Simulation summary

* Rb3ClIBr [Imm2]: DD-RSH-CAM calculated electronic band gap 7.0 eV
* La3InTe6 [Cmc21]: HSE calculated electronic band gap 1.5 eV